DFT results

C12H10CdN2O4 in I4122; r²SCAN+rVV10; volume of the unit cell (Z = 4): 1186 Å³
Rh2CoSe6 in C2/m; PBEsol; volume of the unit cell (18 atoms): 321.6 Å³